First-principles data

YBO3 (R-3c) / r2SCAN+U / magnetic moment per formula unit: 0.00 μB
BaMg2CrH8 (P-3m1) / r2SCAN meta-GGA / magnetic moment per formula unit: 2.00 μB
full-Heusler Co2ZrGa / r2SCAN meta-GGA / magnetic moment per formula unit: 0.00 μB
Ce2O2Te (I4/mmm) / PBE+D3(BJ) / magnetic moment per formula unit: 2.00 μB
CoNiCu2 (Pmm2) / DFT (PBEsol) (remark: another spin order may be lower) / magnetic moment per formula unit: 2.00 μB
Y2AgGe (P2_1/m) / r2SCAN meta-GGA / magnetic moment per formula unit: 0.82 μB
V(AsO4)F (P2/c) / r2SCAN+U+rVV10 / magnetic moment per formula unit: 0.00 μB
KNaS (Pnma) / r2SCAN+rVV10 / magnetic moment per formula unit: 0.00 μB
Ca3CoNi7Cu (Cm) / r2SCAN meta-GGA / magnetic moment per formula unit: 4.02 μB
(NF3)(CF4) (Cm) / r2SCAN+rVV10 / magnetic moment per formula unit: 0.00 μB
Ru5In2Ga9 (I4/mmm) / r2SCAN meta-GGA (remark: the magnetic order is undecided) / magnetic moment per formula unit: 0.53 μB
KSbSe2 (C2/c) / HSEsol / magnetic moment per formula unit: 0.00 μB
LuAgH2 (P4mm) / r2SCAN meta-GGA / magnetic moment per formula unit: 0.00 μB
WMoB4 (P-6m2) / r2SCAN meta-GGA / magnetic moment per formula unit: 0.00 μB
MnPdGe2 (Cmc2_1) / r2SCAN meta-GGA (remark: the magnetic order is undecided) / magnetic moment per formula unit: 3.71 μB
TiSi3 (P-1) / r2SCAN meta-GGA / magnetic moment per formula unit: 0.00 μB